{"compound": "PbZnCu2Te4", "space_group": "No. 121", "method": "r2SCAN meta-GGA", "ΔHf [eV/atom]": -0.2}
{"compound": "In2Na2S3Te", "space_group": "No. 5", "method": "PET-OMat-S (machine-learned potential)", "ΔHf [eV/atom]": -0.8}